Task: estimate the r²SCAN result for SrRhAsO6 (P312, no. 149).
Answer: Néel temperature TN 24 K, T_ord (mean field) 30 K, Curie-Weiss temperature θCW 13 K, magnon bandwidth W 10 meV, maximum magnon velocity 2.2 km s⁻¹ and lowest magnon propagation speed 1.8 km s⁻¹

Q: What does r2SCAN+rVV10 give for Pt3Bi4 (C2/m, no. 12) (remark: metallic, and in good metals electrons carry most of the heat)?
A: The B/G is 3.05, the vl is 3.06 km s⁻¹, the shear-wave speed cs is 1.46 km s⁻¹, the mean acoustic wave velocity is 1.64 km s⁻¹, the Debye temperature θD is 168 K and the κ_min is 0.39 W/m-K.